{"formula": "double perovskite Cs2KAgF6", "xc": "r2SCAN", "unit cell volume [Å³]": 780.2, "number of atoms in the cell": 40, "volume per atom [Å³]": 19.50}
{"formula": "wurtzite AlAs", "sg": "P63mc", "xc": "LAK", "unit cell volume (4 atoms) [Å³]": 94.24}
{"formula": "Ti2N", "sg": "P-3m1", "xc": "LDA", "unit cell volume [Å³]": 35.36, "number of formula units Z": 1}
{"formula": "orthorhombic NbAu5", "sg": "Cmmm", "xc": "mBEEF", "unit cell volume (12 atoms) [Å³]": 204.7, "volume per atom [Å³]": 17.06}
{"formula": "trigonal Pt3SSe5", "sg": "P3m1", "xc": "LDA", "unit cell volume [Å³]": 171.0, "number of formula units Z": 1, "volume per atom [Å³]": 19.00}
{"formula": "tetragonal RbInO2", "sg": "I-42d", "xc": "r²SCAN+rVV10", "unit cell volume [Å³]": 299.8, "number of atoms in the cell": 16}
{"formula": "rocksalt TaC", "sg": "Fm-3m", "xc": "LDA", "unit cell volume (8 atoms) [Å³]": 86.62}
{"formula": "NaMgScTeSe2", "sg": "R3m", "xc": "r2SCAN", "unit cell volume (hexagonal axes, 18 atoms) [Å³]": 467.8}